Calculated properties

| compound | space group | functional | remark | result |
|---|---|---|---|---|
| Cs2AuInI6 | Pmn21 | DFT (PBE) | - | unit cell volume 932.1 Å³; number of formula units Z 2 |
| Na2MgPt2O6 | C2/m | DFT (r2SCAN) | - | unit cell volume (22 atoms) 262.0 Å³ |
| Ge3Si4C3 | #8 | GFN1-xTB (tight binding) | - | unit cell volume (Z = 2) 310.0 Å³ |
| ZnRh3Sr4 | #25 | DFT (r2SCAN) | - | unit cell volume 223.4 Å³; number of atoms in the cell 8; volume per atom 27.92 Å³ |
| PdCa3Ba | #194 | DFT (r2SCAN) | - | volume of the conventional unit cell 401.5 Å³; number of formula units Z 2 |
| Rb2PdF3Br | Amm2 | SevenNet-l3i5 (machine-learned potential) | - | volume of the conventional unit cell (Z = 2) 342.0 Å³ |
| Y6Al2SiS14 | P3 | DFT (r2SCAN) | - | unit cell volume 482.5 Å³; number of atoms in the cell 23 |
| AgMg7 | #229 | DFT (r2SCAN) | - | unit cell volume (Z = 2) 336.6 Å³ |
| ScSbNi2O6 | #146 | PET-OMat-S (machine-learned potential) | not the ground state | volume of the conventional unit cell (hexagonal axes) 335.6 Å³; number of atoms in the cell 30 |
| HgTe | #216 | RPBE | - | unit cell volume (Z = 4) 293.9 Å³ |
| PbCaZr2O6 | P4/mmm | MACE-MPA-0 (machine-learned potential) | - | volume of the unit cell (Z = 1) 146.4 Å³ |
| Zn2As2O7 | C2/m | DFT (r2SCAN) | - | volume of the conventional unit cell 261.4 Å³; number of atoms in the cell 22 |
| PdK2O2 | #71 | SevenNet-0 (machine-learned potential) | - | unit cell volume 180.1 Å³; number of atoms in the cell 10 |
| Sn3SSe5 | #156 | optB88-vdW | - | unit-cell volume 235.9 Å³; number of formula units Z 1 |
| Zn2Sr | #65 | hybrid DFT (HSE06) | doubtful: the cell's symmetry or starting geometry may have kept it from a lower structure | cell volume V (Z = 2) 156.4 Å³ |
| VCuSSe | #25 | MACE-MPA-0 (machine-learned potential) | - | unit-cell volume (Z = 1) 81.76 Å³ |